Computed values

Task: estimate the DFT-r2SCAN result for Ca₃SiO (Imma).
Answer: distance from Ca to its farthest first-shell neighbor 2.359 Å